monoclinic La4Ir2Au5 intermetallic [No. 10]
functional: DFT-r2SCAN
CIE L*: 75
CIELAB a*: 3
CIE 1976 b* coordinate: 1
C*ab: 3

monoclinic palladium aluminum phosphide Pd8AlP2 [No. 12]
functional: DFT-r2SCAN
CIE L*: 79
CIELAB a*: 0.00
CIE 1976 b* coordinate: 3
C*ab: 3

MnRh2Ir [P4/mmm]
functional: DFT-r2SCAN
CIE L*: 87
CIELAB a*: 2
CIE 1976 b* coordinate: 1
C*ab: 2

orthorhombic scandium iridium silicide Sc2Ir3Si4 [No. 64]
functional: DFT-r2SCAN
CIE L*: 74
CIELAB a*: -1
CIE 1976 b* coordinate: 7
C*ab: 7

monoclinic Ge2SbO6 [No. 15]
functional: DFT-r2SCAN
CIE L*: 37
CIELAB a*: -2
CIE 1976 b* coordinate: -10
C*ab: 10

tetragonal Sc2HfRu3 intermetallic [No. 123]
functional: DFT-r2SCAN
CIE L*: 73
CIELAB a*: -3
CIE 1976 b* coordinate: 4
C*ab: 6

RhPd5Sn2 [Pbam]
functional: DFT-r2SCAN
CIE L*: 84
CIELAB a*: 1
CIE 1976 b* coordinate: 2
C*ab: 2

hexagonal scandium tin silicide Sc6Sn2Si [No. 189]
functional: DFT-r2SCAN
CIE L*: 75
CIELAB a*: 0.00
CIE 1976 b* coordinate: 2
C*ab: 2